DFT results

r²SCAN+rVV10 gives ordered Sc0.25Al0.75N (Cm) a unit cell volume of 180.8 Å³, a number of atoms in the cell of 16 and a volume per atom of 11.30 Å³.
r2SCAN meta-GGA gives Ca2Ag5 (Ibam) a unit cell volume of 608.4 Å³, a number of atoms in the cell of 28 and a volume per atom of 21.73 Å³.
HSE06 hybrid DFT predicts that Zr6Ga2P (P-62m) has a unit cell volume (9 atoms) of 179.1 Å³.
BLYP predicts that Al4P2AsSb (Pmm2) has a unit cell volume of 196.2 Å³ and a number of formula units Z of 1.
r2SCAN meta-GGA predicts that Nb3SnB2 (P6_3/mmc) has a unit cell volume of 180.1 Å³, a number of formula units Z of 2 and a volume per atom of 15.01 Å³.
r²SCAN+D4 gives AlBSe3 (Cc) a unit cell volume (20 atoms) of 417.4 Å³ and a volume per atom of 20.87 Å³.
PET-OMAD-S (machine-learned potential) gives CaCdPb (P-62m) a unit cell volume of 242.4 Å³ and a number of atoms in the cell of 9.
r²SCAN+rVV10 gives K3LiP2O7 (C222_1) a unit cell volume of 734.2 Å³ and a number of atoms in the cell of 52.
r2SCAN meta-GGA predicts that YMnGa (P-62m) has a unit cell volume of 185.2 Å³ and a number of formula units Z of 3.
rigid-ion Morse (force field) gives MgZnSiO4 (I2_12_12_1) a unit cell volume (Z = 4) of 321.0 Å³.
GGA-PBEsol predicts that LiZnP (P63mc) has a unit cell volume (Z = 2) of 88.47 Å³.
DFT-LDA gives ordered GeS0.25Se1.75 (C2) a unit cell volume (24 atoms) of 595.8 Å³ and a volume per atom of 24.82 Å³.
r2SCAN meta-GGA predicts that Cu2Sc2STe3 (C2) has a unit cell volume of 374.2 Å³ and a number of formula units Z of 2.
r²SCAN+rVV10 gives AlGa5N5As (P3m1) a unit cell volume (12 atoms) of 153.7 Å³ and a volume per atom of 12.81 Å³.
r2SCAN meta-GGA gives Ba3Ag3In8 (C2/m) a unit cell volume (28 atoms) of 777.3 Å³.
TM gives Mg4HfAg5 (P4/mmm) a unit cell volume (10 atoms) of 178.9 Å³ and a volume per atom of 17.89 Å³.
rSCAN predicts that NbRu2Ir (Fm-3m) has a unit cell volume (Z = 4) of 239.0 Å³.
GGA-PBEsol predicts that ordered Na0.75Li0.25H (Pm-3m) has a unit cell volume of 99.69 Å³ and a number of atoms in the cell of 8.
SevenNet-0 (machine-learned potential) gives BaSnRu2O6 (Imm2) a unit cell volume (20 atoms) of 265.4 Å³.
PET-OMat-S (machine-learned potential) predicts that theta-Ga2Cu has a unit cell volume (Z = 1) of 51.14 Å³ and a volume per atom of 17.05 Å³.
vdW-DF3-opt1 gives HfPt2S6 (R-3) a unit cell volume (hexagonal axes) of 537.8 Å³ and a number of formula units Z of 3.
GGA-PBEsol predicts that Hg2In3GaSe8 (C2) has a unit cell volume of 776.1 Å³, a number of atoms in the cell of 28 and a volume per atom of 27.72 Å³.
GGA-PBEsol gives HfW2NbO8 (P2/m) a unit cell volume of 139.3 Å³ and a number of formula units Z of 1.
r2SCAN meta-GGA gives NiTiN2 (I41/amd) a unit cell volume of 146.7 Å³, a number of atoms in the cell of 16 and a volume per atom of 9.170 Å³.
GGA-PBEsol predicts that Ag2O3 (Pn-3m) has a unit cell volume of 126.8 Å³, a number of formula units Z of 2 and a volume per atom of 12.68 Å³.
HSE06 hybrid DFT predicts that Mn2Fe4Al3In3 (I4/mmm) (remark: doubtful: it relaxed to a cell whose proportions differ from the given one's by over 8%) has a unit cell volume (24 atoms) of 395.5 Å³.
r²SCAN+rVV10 predicts that Na3AlAs2 (Ibam) has a unit cell volume (Z = 4) of 567.6 Å³.
MACE-MPA-0 (machine-learned potential) gives SrHgPI (Pmm2) a unit cell volume (4 atoms) of 144.5 Å³.
r2SCAN meta-GGA gives RbCrS2O8 (P-3) a unit cell volume of 165.9 Å³ and a number of atoms in the cell of 12.
r2SCAN meta-GGA predicts that Nb6SiB (Amm2) has a unit cell volume (16 atoms) of 257.8 Å³.
GGA-PBEsol gives Y2CdZn (Pmma) a unit cell volume of 187.6 Å³ and a number of formula units Z of 2.
MACE-MPA-0 (machine-learned potential) gives baddeleyite-type TiO2 a unit cell volume (12 atoms) of 119.7 Å³ and a volume per atom of 9.971 Å³.